DFT results

AgCdGaTe3 (No. 8) was studied in r2SCAN, where its hole polaron coupling constant α equals 0.33 and its dimensionless Fröhlich coupling strength for conduction electrons equals 0.15.